DFT results

half-Heusler UPtSn; DFT (r2SCAN); sizes of spin moments (with spin-orbit coupling, U): 1.86 μB
TlMnNpS4 (P2_1/m, #11); DFT (r2SCAN); sizes of spin moments (with spin-orbit coupling, Mn): 3.27 μB; sizes of spin moments (with spin-orbit coupling, Np): 3.11 μB; net spin moment (with spin-orbit coupling): 6.88 μB per formula unit